Computed values

Task: estimate the Meep, on r2SCAN with the gap of HSE06 result for Sr3Si6O9N4 (space group P3).
Answer: efficiency of a flat lens's zone at 365 nm 32.8 %